Simulation summary

Crystal & Symmetry & Theory & Result \\
\hline
SrMg$_7$Al$_5$ & Imm2 & DFT-r2SCAN & interband ε2 (0.5 eV) 144; interband ε2 (0.75 eV) 93; interband ε2 (1 eV) 67; interband ε2 (1.25 eV) 49; interband ε2 (1.5 eV) 35; interband ε2 (2 eV) 21 \\
Ca$_2$RhGe & Amm2 & DFT-r2SCAN & interband ε2 (3 eV) 6.0; interband ε2 (5 eV) 4.3 \\
Ag3ZnGa7 & C2/m & DFT-r2SCAN & interband ε2 (3 eV) 10; interband ε2 (5 eV) 3.6 \\
Y2Pt9Al16 & Immm & DFT-r2SCAN & interband ε2 (0.5 eV) 71; interband ε2 (0.75 eV) 41; interband ε2 (1 eV) 34; interband ε2 (1.25 eV) 25; interband ε2 (1.5 eV) 19; interband ε2 (2 eV) 16 \\
Ce2PaO6 & P-3m1 & DFT-r2SCAN & interband ε2 (3 eV) 0.28; interband ε2 (5 eV) 4.7 \\
Ca$_6$Zn$_{16}$N & Im$\bar{3}$m & DFT-r2SCAN & interband ε2 (0.5 eV) 78; interband ε2 (0.75 eV) 57; interband ε2 (1 eV) 41; interband ε2 (1.25 eV) 42; interband ε2 (1.5 eV) 38; interband ε2 (2 eV) 21 \\
ScPtCuSn & F$\bar{4}$3m & DFT-r2SCAN & interband ε2 (0.5 eV) 1.4; interband ε2 (0.75 eV) 1.1; interband ε2 (1 eV) 19; interband ε2 (1.25 eV) 27; interband ε2 (1.5 eV) 48; interband ε2 (2 eV) 20 \\
Pd2Ag3Au6 & C2/m & DFT-r2SCAN & interband ε2 (0.5 eV) 60; interband ε2 (0.75 eV) 19; interband ε2 (1 eV) 12; interband ε2 (1.25 eV) 14; interband ε2 (1.5 eV) 11; interband ε2 (2 eV) 9.8 \\
LaGaAl & C2/m & DFT-r2SCAN & interband ε2 (0.5 eV) 61; interband ε2 (0.75 eV) 45; interband ε2 (1 eV) 35; interband ε2 (1.25 eV) 32; interband ε2 (1.5 eV) 28; interband ε2 (2 eV) 24 \\
Ti4AsPN2 & P-6m2 & DFT-r2SCAN & interband ε2 (3 eV) 15; interband ε2 (5 eV) 8.3 \\
Ca$_2$PtGa$_6$ & P$\bar{3}$m1 & DFT-r2SCAN & interband ε2 (3 eV) 13; interband ε2 (5 eV) 6.4 \\
Zr$_5$MnRu$_4$ & P4/mmm & DFT-r2SCAN & interband ε2 (3 eV) 18; interband ε2 (5 eV) 13 \\
BaCaPdSi3 & Fmmm, #69 & DFT-r2SCAN & interband ε2 (3 eV) 12; interband ε2 (5 eV) 6.1 \\
Sc2Pt3Ge2 & Pbam & DFT-r2SCAN & interband ε2 (0.5 eV) 1.2; interband ε2 (0.75 eV) 9.1; interband ε2 (1 eV) 20; interband ε2 (1.25 eV) 21; interband ε2 (1.5 eV) 22; interband ε2 (2 eV) 28 \\
breithauptite (nickel antimonide) & P6$_3$/mmc & DFT-r2SCAN & interband ε2 (3 eV) 13; interband ε2 (5 eV) 7.9 \\
Cs$_2$InSbI$_6$ & R$\bar{3}$ & r2SCAN+rVV10 & interband ε2 (3 eV) 3.6; interband ε2 (5 eV) 1.2 \\
ordered CaAuIn$_{0.5}$Al$_{1.5}$ & Cm & DFT-r2SCAN & interband ε2 (3 eV) 15; interband ε2 (5 eV) 4.7 \\
BaRhZn$_2$In & P4/mmm & DFT-r2SCAN & interband ε2 (3 eV) 12; interband ε2 (5 eV) 6.5 \\
Mg$_2$RhPt & Fm$\bar{3}$m & DFT-r2SCAN & interband ε2 (3 eV) 9.7; interband ε2 (5 eV) 5.6 \\
Cs$_2$Hg$_2$SnCl$_4$ & I4/mmm & r2SCAN+rVV10 & interband ε2 (3 eV) 1.5; interband ε2 (5 eV) 3.2 \\
YRh$_3$SiB & P$\bar{6}$m2 & DFT-r2SCAN & interband ε2 (0.5 eV) 61; interband ε2 (0.75 eV) 26; interband ε2 (1 eV) 40; interband ε2 (1.25 eV) 22; interband ε2 (1.5 eV) 16; interband ε2 (2 eV) 16 \\
Zr$_3$Ir$_2$CuZnGa$_2$ & Amm2 & DFT-r2SCAN & interband ε2 (3 eV) 17; interband ε2 (5 eV) 12 \\
BaIn$_6$Ge$_2$ & P4/mmm & DFT-r2SCAN & interband ε2 (3 eV) 12; interband ε2 (5 eV) 2.6 \\
Hf$_2$ZnGa & P4/mmm & DFT-r2SCAN & interband ε2 (3 eV) 14; interband ε2 (5 eV) 8.9 \\
Pt$_2$InBi$_2$ & P2$_1$/m & DFT-r2SCAN & interband ε2 (0.5 eV) 66; interband ε2 (0.75 eV) 59; interband ε2 (1 eV) 51; interband ε2 (1.25 eV) 34; interband ε2 (1.5 eV) 28; interband ε2 (2 eV) 20 \\
TiTaAl$_6$ & P4/mmm & DFT-r2SCAN & interband ε2 (0.5 eV) 35; interband ε2 (0.75 eV) 21; interband ε2 (1 eV) 17; interband ε2 (1.25 eV) 15; interband ε2 (1.5 eV) 21; interband ε2 (2 eV) 24 \\
BaPt$_4$Ga$_4$ & P4$_2$/nmc & DFT-r2SCAN & interband ε2 (0.5 eV) 83; interband ε2 (0.75 eV) 60; interband ε2 (1 eV) 48; interband ε2 (1.25 eV) 41; interband ε2 (1.5 eV) 26; interband ε2 (2 eV) 18 \\
Ru$_2$HfGa & P4/mmm & DFT-r2SCAN & interband ε2 (0.5 eV) 35; interband ε2 (0.75 eV) 18; interband ε2 (1 eV) 7.0; interband ε2 (1.25 eV) 7.9; interband ε2 (1.5 eV) 12; interband ε2 (2 eV) 12 \\
NbMn$_2$ & Fd$\bar{3}$m & DFT-r2SCAN & interband ε2 (3 eV) 20; interband ε2 (5 eV) 11 \\
YNiBi2 & P4/nmm & DFT-r2SCAN & interband ε2 (3 eV) 10; interband ε2 (5 eV) 9.5 \\
RhTi$_2$Se$_6$ & C2/m & r2SCAN+rVV10 & interband ε2 (3 eV) 11; interband ε2 (5 eV) 6.8 \\